Computed values

r2SCAN+rVV10 run on Rb3Sb2Br9 (P-3m1, trigonal), (10-10)-oriented surface, top layer a half layer of RbBr, then 2 Br finished: Δz of surface Rb (positive away from the slab center) = -0.50 Å, Δz of surface Br (positive away from the slab center) = 0.00 Å
r2SCAN+rVV10 run on BiIn2Te4 (P4/nnc, tetragonal), (110)-oriented surface, top layer a half layer of Bi, then Te finished: Δz of surface Bi (positive away from the slab center) = -0.56 Å
r²SCAN run on Cu2Nb8O21 (C2/m, monoclinic), (100)-oriented surface, top layer Nb, then 2 O finished: Δz of surface Nb (positive away from the slab center) = 0.05 Å
r²SCAN run on Ti3WIr2 (Cmmm, orthorhombic), (010)-oriented surface, top layer TiIr, then TiW finished: Δz of surface Ti (positive away from the slab center) = 0.06 Å, Δz of surface Ir (positive away from the slab center) = -0.17 Å
r²SCAN run on CaZn (Cmcm, orthorhombic), (010)-oriented surface, top layer Ca, then Zn finished: Δz of surface Ca (positive away from the slab center) = -0.09 Å
r2SCAN+rVV10 run on AuNb4P2S20 (C2/c, monoclinic), (100)-oriented surface, top layer 3 S, then S finished: Δz of surface S (positive away from the slab center) = 0.02 Å
r²SCAN run on NiPt2 (I4/mmm, tetragonal), (001)-oriented surface, top layer Pt, then Ni finished: Δz of surface Pt (positive away from the slab center) = -0.01 Å
r²SCAN run on NaInGe2O6 pyroxene, (11-1)-oriented surface, top layer NaO, then Ge finished: Δz of surface Na (positive away from the slab center) = -0.29 Å, Δz of surface O (positive away from the slab center) = -0.09 Å
r2SCAN+rVV10 run on rubidium tetrathiomolybdate (Rb2MoS4) (Pnma, orthorhombic), (100)-oriented surface, top layer S, then Rb finished: Δz of surface S (positive away from the slab center) = -0.08 Å
r2SCAN+rVV10 run on BaAgAsS3 (C2/m, monoclinic), (110)-oriented surface, top layer BaAgS, then S finished: Δz of surface S (positive away from the slab center) = -0.01 Å, Δz of surface Ba (positive away from the slab center) = -0.33 Å, Δz of surface Ag (positive away from the slab center) = -0.32 Å
r²SCAN run on magnesium cyanamide (MgCN2) (R-3m, rhombohedral), (11-20)-oriented surface, top layer MgCN2, then MgCN2 finished: Δz of surface Mg (positive away from the slab center) = -0.23 Å, Δz of surface N (positive away from the slab center) = 0.02 Å, Δz of surface C (positive away from the slab center) = 0.04 Å
r²SCAN run on SmZnTl (P63/mmc), (11-21) surface, ending in half a plane of Sm over ZnTl finished: Δz of surface Sm (positive away from the slab center) = -0.22 Å
r2SCAN+rVV10 run on Hg3CdSe4 (Pmn21, orthorhombic), (110)-oriented surface, top layer CdSe, then HgSe finished: Δz of surface Cd (positive away from the slab center) = -0.69 Å, Δz of surface Se (positive away from the slab center) = 0.18 Å
r2SCAN+rVV10 run on wurtzite aluminum antimonide, (11-20)-oriented surface, top layer AlSb, then AlSb finished: Δz of surface Al (positive away from the slab center) = -0.55 Å, Δz of surface Sb (positive away from the slab center) = 0.23 Å
r2SCAN+rVV10 run on C20H28N4NiO14 (P-1), (001) surface, ending in H over H (out of CHO), HN (out of H2N), H (out of H2N), C, CO (out of CHO), H, H and C finished: Δz of surface H (positive away from the slab center) = -0.11 Å
r²SCAN run on Cu2HfIn (Fm-3m), (110) surface, ending in Cu2HfIn over Cu2HfIn finished: Δz of surface Cu (positive away from the slab center) = -0.03 Å, Δz of surface Hf (positive away from the slab center) = -0.09 Å, Δz of surface In (positive away from the slab center) = 0.19 Å
r²SCAN run on ErPdP (Pnma), (210) surface, ending in P over Er finished: Δz of surface P (positive away from the slab center) = 0.01 Å
r2SCAN+rVV10 run on melonite (nickel ditelluride), (0001)-oriented surface, top layer Te, then Ni finished: Δz of surface Te (positive away from the slab center) = -0.01 Å
r²SCAN run on BaPt4As6 (C2/c, monoclinic), (001)-oriented surface, top layer a half layer of BaPt2, then As finished: Δz of surface Ba (positive away from the slab center) = -0.30 Å
r²SCAN run on C15 TmIr2, (100)-oriented surface, top layer a half layer of Ir, then Tm finished: Δz of surface Ir (positive away from the slab center) = -0.18 Å
r²SCAN run on Heusler Co2TiGe, (111)-oriented surface, top layer a half layer of Ti, then Co finished: Δz of surface Ti (positive away from the slab center) = -0.16 Å
r²SCAN run on NiPt (I41/amd), (101) surface, ending in Ni over Pt finished: Δz of surface Ni (positive away from the slab center) = -0.19 Å
r2SCAN+rVV10 run on C6H16Ag2Cl4N2 (P21/c, monoclinic), (001)-oriented surface, top layer Cl, then H finished: Δz of surface Cl (positive away from the slab center) = -0.01 Å
r2SCAN+rVV10 run on Sr3AlAs3 (Cmce), (001) surface, ending in Sr over 2 Sr finished: Δz of surface Sr (positive away from the slab center) = 0.00 Å